First-principles data

formula	symmetry	method	V/N [Å^3/atom]
Na2Ag2NiCl6	C2/m	r2SCAN+U+rVV10	21.3
Ti₅Be₂B₈	Amm2, orthorhombic	DFT (r2SCAN)	8.9
Ag₂PbZrS₂Se₂	C2, monoclinic	DFT (LDA)	23.4
SrCa₃Si₄	Pmm2, orthorhombic	DFT (r2SCAN)	24.7